First-principles data

With r²SCAN, harmonic, we obtain for Ga$_{3}$F$_{8}$ (No. 15) a r2SCAN ratio of the top to the bottom of the first phonon gap (1 if gapless) of 1, a zero-point energy (r2SCAN) of 55.4 meV/atom and a r2SCAN vibrational entropy at 298 K of 250 J/(mol K).
Calculations on Sr$_{2}$AlSiO$_{6}$ (No. 225) with r²SCAN, harmonic yield a r2SCAN ratio of the top to the bottom of the first phonon gap (1 if gapless) of 1.26, a zero-point energy (r2SCAN) of 70.0 meV/atom and a r2SCAN vibrational entropy at 298 K of 164 J/(mol K).
Calculations on Ca$_{2}$GeO$_{4}$ (calcium orthogermanate) (No. 70) with r²SCAN yield a constant-volume heat capacity at 50 K of 17.5 J/(mol K), a constant-volume heat capacity at 100 K of 57.4 J/(mol K), a constant-volume heat capacity at 200 K of 109.2 J/(mol K), a constant-volume heat capacity at 298 K of 135.1 J/(mol K), a constant-volume heat capacity at 600 K of 161.7 J/(mol K) and a constant-volume heat capacity at 1000 K of 169.4 J/(mol K).
Calculations on Sr2Pd3AuGa4 (P-4m2) with r²SCAN yield an E_above_hull of 32 meV/atom, a cohesive energy of the solid of 3.78 eV atom⁻¹, a density of states at the Fermi energy of 0.48 per eV per atom, a γ$_{band}$ of 11.2 mJ/(mol K²), a crystal density of 7.93 g/cm^3 and a ΔH$_{f}$ (incl. SOC) of -0.716 eV atom⁻¹.
Calculations on Ta$_{4}$MoAs$_{4}$ (No. 87) with r²SCAN yield an E_above_hull of 0.0 meV/atom, a cohesive energy of the solid of 6.01 eV atom⁻¹, a density of states at the Fermi energy of 0.30 per eV per atom, a γ$_{band}$ of 6.39 mJ/(mol K²), a crystal density of 11.32 g/cm^3 and a ΔH$_{f}$ (incl. SOC) of -0.581 eV atom⁻¹.
Calculations on LaPt (No. 63) with r²SCAN yield an E_above_hull of 0.0 meV/atom, a cohesive energy of the solid of 6.08 eV atom⁻¹, a density of states at the Fermi energy of 0.74 per eV per atom, a γ$_{band}$ of 3.50 mJ/(mol K²), a crystal density of 10.96 g/cm^3 and a ΔH$_{f}$ (incl. SOC) of -1.235 eV atom⁻¹. When it is measured, the Sommerfeld coefficient is 6 mJ/(mol K²) and the formation enthalpy is -199 kJ/mol (298 K, high temperature calorimetry).
With PBEsol+DMFT, we obtain for TaV3Cr2Co2 (I4mm) a coefficient of the T-linear term in the electronic heat capacity of 29.320 mJ/(mol K²).
With r²SCAN, we obtain for Ca$_{2}$Pd$_{3}$Zn (No. 166) an E_above_hull of 0.0 meV/atom, a cohesive energy of the solid of 3.72 eV atom⁻¹, a density of states at the Fermi energy of 0.30 per eV per atom, a γ$_{band}$ of 4.26 mJ/(mol K²) and a crystal density of 6.90 g/cm^3.